Task: estimate the r2SCAN, harmonic, at constant volume result for Rh2RbP2 (I4/mmm) (element: Rh).
Answer: r2SCAN harmonic phonon heat capacity at 298 K 112.5 J/(mol K)